Crystal	Symmetry	Functional	Result
indium monosulfide (InS)	F-43m, #216	rev-vdW-DF2	unit cell volume 245.9 Å³; number of formula units Z 4; volume per atom 30.74 Å³
Cu-Ga-Al compound Cu7GaAl4	P-1, #2	DFT-r2SCAN	unit cell volume 152.5 Å³; number of formula units Z 1; volume per atom 12.71 Å³
LuAsO4	I41/amd	PET-OMAD-S (machine-learned potential)	unit cell volume (Z = 4) 313.3 Å³; volume per atom 13.06 Å³
sodium bismuth sulfide (NaBiS2)	I41/amd, #141	DFT-r2SCAN	unit cell volume (16 atoms) 374.3 Å³